Simulation summary

crystal	symmetry	case	theory	result
monoclinic ZrO2	P21/c	Mg on Zr's site next to Y on Zr's site	DFT (r2SCAN)	metastable (2-/1-) double acceptor level above the valence band 1.11 eV; metastable (3-/2-) triple acceptor level above the valence band 0.50 eV
β-Ga2O3	C2/m	Sn on Ga's site next to interstitial O	hybrid DFT (HSE06)	metastable (1-/0) acceptor level above the valence band 2.46 eV; metastable (1-/0) acceptor level below the conduction band 1.73 eV
alpha-alumina	No. 167	nearest-neighbor Y_Al–Cl_O pair	hybrid DFT (HSE06)	metastable (0/1+) donor level above the valence band 7.98 eV; metastable (0/1+) donor level below the conduction band 0.13 eV
silicon (Si)	-	nearest-neighbor Si_i–B_Si pair	hybrid DFT (HSE06)	metastable (0/1+) donor level above the valence band 0.99 eV; metastable (0/1+) donor level below the conduction band 0.16 eV; metastable (1-/0) acceptor level above the valence band 0.80 eV; metastable (1-/0) acceptor level below the conduction band 0.34 eV